First-principles data

tetragonal RhAl2In (I-4m2, tetragonal) was studied in MACE-MPA-0 (machine-learned potential), where its second-order elastic constant C11 equals 137.0 GPa, its second-order elastic constant C12 equals 148.3 GPa, its second-order elastic constant C13 equals 78.58 GPa, its second-order elastic constant C33 equals 170.5 GPa and its second-order elastic constant C44 equals 0.56 GPa.
Within DFT (r2SCAN), hexagonal La3PtAl3Ge2 (P-62m, hexagonal) is found to have an interband ε2 averaged over 800–2500 nm of 19.